Compound  Space group  Functional  Result
BaZnPb  P6₃/mmc, hexagonal  vdW-DF3-opt2  magnetic moment 0.00 μB/formula unit
Ir3Ge7-type Mo₃Sb₇  -  r2SCAN  total magnetic moment 0.00 μB/formula unit